crystal & symmetry & method & remark & result \\
\hline
calcium platinum scandium oxide Ca$_2$PtScO$_6$ & P2$_1$/c, monoclinic & DFT (r2SCAN) & - & cell volume V 238.6 Å³; number of formula units Z 2 \\
Mo2Ru & P-3m1 & HSE12 & - & cell volume V 88.38 Å³; number of atoms in the cell 6 \\
BaCaPdAg & C2 & DFT-PBEsol & - & cell volume V 222.0 Å³; number of atoms in the cell 8 \\
cubic BaFeO$_3$ & Pm$\bar{3}$m, cubic & DFT (r2SCAN) & - & cell volume V (5 atoms) 61.15 Å³; volume per atom 12.23 Å³ \\
HgCdTe2 & P63mc & DFT (r2SCAN) & - & cell volume V 282.2 Å³; number of atoms in the cell 8 \\
CuAl2SiTe6 & C2 & r²SCAN+rVV10 & - & cell volume V (Z = 16) 4862 Å³ \\
RbHgGaF6 & P312 & SevenNet-0 (machine-learned potential) & - & cell volume V 171.6 Å³; number of atoms in the cell 9 \\
Co-Al compound CoAl$_2$ & P$\bar{3}$m1, trigonal & EAM (force field) & doubtful: it relaxed to a cell whose proportions differ from the given one's by over 8% & cell volume V 43.86 Å³; number of formula units Z 1 \\
Sr$_2$SbNbO$_6$ & P4/mmm, tetragonal & DFT-PBE & - & cell volume V 146.9 Å³; number of atoms in the cell 10; volume per atom 14.69 Å³ \\
zirconium tungsten nitride ZrWN$_2$ & P$\bar{6}$m2, hexagonal & SevenNet-0 (machine-learned potential) & - & cell volume V (4 atoms) 43.57 Å³ \\
Sc-Cd-Au compound ScCdAu$_4$ & F$\bar{4}$3m, cubic & DFT (r2SCAN) & - & cell volume V 461.8 Å³; number of atoms in the cell 24 \\
indium copper oxide InCuO & Aem2, orthorhombic & SevenNet-0 (machine-learned potential) & - & cell volume V 412.2 Å³; number of atoms in the cell 24 \\
Ti-Rh-Al compound TiRh$_4$Al$_3$ & P4/mmm, tetragonal & DFT (r2SCAN) & - & cell volume V (8 atoms) 108.9 Å³ \\
Zr$_8$NbSi$_7$O$_{32}$ & I$\bar{4}$, tetragonal & DFT (r2SCAN) & - & cell volume V 965.8 Å³; number of formula units Z 2; volume per atom 10.06 Å³ \\
V$_6$B$_3$C & Amm2, orthorhombic & hybrid DFT (HSE06) & - & cell volume V 187.9 Å³; number of formula units Z 2 \\
Ni-Pd-Al compound NiPd$_5$Al$_2$ & Pbam, orthorhombic & DFT (r2SCAN) & - & cell volume V 223.8 Å³; number of atoms in the cell 16 \\